With HSE06, we obtain for AlBiS2 (P2/c) a calculated energy gap of 0.00 eV.

With HSE06, we obtain for AuAsSe4 (No. 2) a calculated energy gap of 1.54 eV.

Calculations on HfZrCo2Zn (Imm2) (+2.25% uniaxial strain along [010], other dimensions held) with HSE12s yield a calculated energy gap of 0.00 eV.

With PBEsol, we obtain for Al2B2N3As (No. 160) a calculated energy gap of 0.00 eV.

Calculations on W4VNb5 (No. 123) with r²SCAN yield a calculated energy gap of 0.00 eV.

Calculations on In3ScCu4Si4S16 (No. 81) with DD-r²SCANH with spin-orbit coupling yield a calculated energy gap of 3.09 eV.

With r²SCAN+U, we obtain for Sr4VMoO8 (C2/m) a calculated energy gap of 0.86 eV.

Calculations on CdCaSrAsP (No. 36) with PBEsol yield a calculated energy gap of 0.82 eV.